1. YZrTi<sub>2</sub>P<sub>2</sub> [No. 107], fixed ScZrTi<sub>2</sub>P<sub>2</sub> cell: PBEsol+U+SOC density of states within about 0.2 eV of the Fermi level 0.697 states/eV per atom
2. LaYAuZn(110) surface [No. 99], 7.7 Å thick film: SCAN+rVV10 (remark: doubtful) density of states within about 0.2 eV of the Fermi level 0.761 states/eV per atom
3. HfAuGa [No. 189]: LDA (VWN) density of states within about 0.2 eV of the Fermi level 0.606 states/eV per atom
4. Co2Cu2Al [I4/mmm], (001) surface, 7.1 Å film: PBEsol density of states within about 0.2 eV of the Fermi level 1.231 states/eV per atom, spin polarisation near the Fermi level -72.57 %, largest spin moment on one atom 0.756 μB, magnetocrystalline anisotropy (positive for an easy axis) -0.156 meV/atom, magnetocrystalline anisotropy per area of the film (positive for an easy axis) -1.592 mJ/m², orbital moment of the most magnetic element 0.033 μB
5. Ba<sub>2</sub>Ag<sub>3</sub>Se<sub>2</sub>Te<sub>2</sub> [No. 139]: WC density of states within about 0.2 eV of the Fermi level 0.138 states/eV per atom
6. Sr<sub>2</sub>IrPt<sub>3</sub>In<sub>4</sub> [No. 115], fixed Sr<sub>2</sub>IrPt<sub>3</sub>Al<sub>4</sub> cell: r²SCAN+SOC (remark: doubtful) density of states within about 0.2 eV of the Fermi level 0.366 states/eV per atom
7. YCuSn [P63mc]: optB86b-vdW density of states within about 0.2 eV of the Fermi level 0.163 states/eV per atom
8. PdCu<sub>4</sub>In<sub>3</sub> [No. 156]: r2SCAN density of states within about 0.2 eV of the Fermi level 0.363 states/eV per atom